DFT results

We ran derived from HSE06, and from the study of self-trapping (r²SCAN, with the carrier's self-interaction removed), with any spin-orbit correction on rubidium orthovanadate [Pnma] and found that its computed Eg (incl. any SOC shift) − small electron polaron level depth is 3.60 eV.